Computed values

Task: estimate the MACE-MPA-0 (machine-learned potential) result for CO2 [P42/mnm] (started as P41212) (remark: doubtful: it includes the strain energy of another functional's geometry).
Answer: energy relative to the R-3c structure 6.80 meV/atom